First-principles data

r2SCAN gives La₂Ni₃IrGe₄ (lanthanum nickel iridium germanide) (P4̄m2) a ρλ along the worst axis of 40.9 ×10⁻¹⁶ Ω m² and a degree of spin polarization of the current of 5 %. r2SCAN predicts that Pt7Ge2Sb (I4/mmm) has a ρλ along the worst axis of 31.0 ×10⁻¹⁶ Ω m². r2SCAN gives Cu2Sb-type MnFeAs a ρλ along the worst axis of 45.6 ×10⁻¹⁶ Ω m² and a degree of spin polarization of the current of 42 %. r2SCAN predicts that Pd₁₂Ag₃Sb (palladium silver antimonide) (P4/mmm) has a ρλ along the worst axis of 13.4 ×10⁻¹⁶ Ω m² and a degree of spin polarization of the current of 1 %. r2SCAN+rVV10 gives Sr₂AgSb (strontium silver antimonide) (Amm2) a ρλ along the worst axis of 418 ×10⁻¹⁶ Ω m². r2SCAN predicts that MgIn2 (C2/m) has a ρλ along the worst axis of 11.1 ×10⁻¹⁶ Ω m². r2SCAN gives CeY2Cu2Al7 (R-3m) a ρλ along the worst axis of 36.4 ×10⁻¹⁶ Ω m². r2SCAN gives BaFe₂C₂ (barium iron carbide) (I4/mmm) a ρλ along the worst axis of 41.4 ×10⁻¹⁶ Ω m². r2SCAN gives TaCr₃Pt₁₂ intermetallic (P4/mmm) a ρλ along the worst axis of 17.8 ×10⁻¹⁶ Ω m² and a degree of spin polarization of the current of 10 %. r2SCAN predicts that La₈N₅ (lanthanum nitride) (C2/m) has a ρλ along the worst axis of 49.8 ×10⁻¹⁶ Ω m². r2SCAN gives Ba2Mg4AuGe3 (P-4m2) a ρλ along the worst axis of 212 ×10⁻¹⁶ Ω m². r2SCAN predicts that TiTaW₆ intermetallic (P4/mmm) has a ρλ along the worst axis of 8.74 ×10⁻¹⁶ Ω m². r2SCAN gives Ti₈FeRh₃ intermetallic (P4/mmm) a ρλ along the worst axis of 51.4 ×10⁻¹⁶ Ω m² and a degree of spin polarization of the current of -1 %. r2SCAN+rVV10 predicts that SrScP (strontium scandium phosphide) (P4/nmm) has a ρλ along the worst axis of 226 ×10⁻¹⁶ Ω m². r2SCAN predicts that WRh₂Pd₄ intermetallic (C2/m) has a ρλ along the worst axis of 13.0 ×10⁻¹⁶ Ω m². r2SCAN predicts that Y2PdGa2 (P4/mbm) has a ρλ along the worst axis of 30.0 ×10⁻¹⁶ Ω m². r2SCAN predicts that La₂Pt₅Si (lanthanum platinum silicide) (Imm2) has a ρλ along the worst axis of 68.0 ×10⁻¹⁶ Ω m². r2SCAN+rVV10 gives TiSeS (R3m) a ρλ along the worst axis of 434 ×10⁻¹⁶ Ω m². r2SCAN gives Sc3MgCu4 (R-3m) a ρλ along the worst axis of 15.5 ×10⁻¹⁶ Ω m². r2SCAN gives Mg₂Pd₈Bi intermetallic (Immm) a ρλ along the worst axis of 21.7 ×10⁻¹⁶ Ω m². r2SCAN gives CaRh2Al8 (Pbam) a ρλ along the worst axis of 111 ×10⁻¹⁶ Ω m². r2SCAN gives FeCoB₂ (iron cobalt boride) (Pmn2₁) a ρλ along the worst axis of 17.5 ×10⁻¹⁶ Ω m² and a degree of spin polarization of the current of -9 %. r2SCAN gives PbTaSe₂ (lead tantalum selenide) (P6̄m2) a ρλ along the worst axis of 52.2 ×10⁻¹⁶ Ω m². r2SCAN predicts that La6CoAg2 (P21/c) has a ρλ along the worst axis of 37.1 ×10⁻¹⁶ Ω m². r2SCAN predicts that CrPd2Si3 (Pmc21) has a ρλ along the worst axis of 80.5 ×10⁻¹⁶ Ω m². r2SCAN gives Mg₈Au₂Ga₃ intermetallic (Cmmm) a ρλ along the worst axis of 20.1 ×10⁻¹⁶ Ω m². r2SCAN gives Ta₂MoGa intermetallic (P4/mmm) a ρλ along the worst axis of 14.2 ×10⁻¹⁶ Ω m². r2SCAN+rVV10 gives Ba₂NiRh intermetallic (R3m) a ρλ along the worst axis of 110 ×10⁻¹⁶ Ω m² and a degree of spin polarization of the current of 46 %. r2SCAN predicts that SrPdAuAl2 (P4/nmm) has a ρλ along the worst axis of 20.4 ×10⁻¹⁶ Ω m². r2SCAN predicts that V₂RuIr intermetallic (Immm) has a ρλ along the worst axis of 24.3 ×10⁻¹⁶ Ω m². r2SCAN gives Er2Mg (I4/mmm) a ρλ along the worst axis of 23.2 ×10⁻¹⁶ Ω m² and a degree of spin polarization of the current of -14 %. r2SCAN gives Au₆ZnGa₂ intermetallic (C2/m) a ρλ along the worst axis of 18.4 ×10⁻¹⁶ Ω m².